Simulation summary

| formula | space group | functional | bandgap (r2SCAN, SOC not included) [eV] |
|---|---|---|---|
| C₁₆H₁₄N₂O₁₀ | P-1 | r²SCAN | 1.76 |
| HfTi₂Pd₄Sb₄ | I-42m | r²SCAN | 0.77 |